Task: estimate the DFT (LDA) result for TlGa2 [I4/mmm].
Answer: average volume per atom 21.2 Å³ per atom

Task: estimate the DFT (r2SCAN) result for aluminum nitride [No. 136].
Answer: magnetization M 0.00 μB/atom

Q: What does r2SCAN+rVV10 with HSE06 band edges give for the N_Te defect in GaMg2AgTe4 [No. 121] (in the growth that favours it most) (remark: further charges may be stable)?
A: The formation energy with the Fermi level at midgap is 2.18 eV.

Q: What does hybrid DFT (HSE06) give for CuFeAlO4 [P4122]?
A: The theoretical energy gap is 2.36 eV.

Task: estimate the r2SCAN+rVV10 shifted to the HSE06 gap result for cubic potassium hexachlorostannate [No. 225].
Answer: optical absorption edge at 10 μm⁻¹ (direct transitions only) 5.05 eV, absorption coefficient at 589 nm from direct transitions 0.00 per μm and limiting efficiency of a 0.5-micrometre-thick solar cell based on the direct absorption spectrum 0.0 %

Q: What does DFT (r2SCAN) give for SnPtCe [No. 189]?
A: The ΔE_f is -1.12 eV atom⁻¹.

Q: What does DFT (r2SCAN) give for CsTm(SeO3)Cl2 [P21/c]?
A: The average QTAIM charge of Cs is 0.89 e, the average QTAIM charge of Tm is 2.25 e, the average QTAIM charge of Se is 2.10 e, the average QTAIM charge of Cl is -0.79 e and the average QTAIM charge of O is -1.21 e.

Task: estimate the hybrid DFT (HSE06) result for CaSnCl6 [R-3].
Answer: compression modulus 18 GPa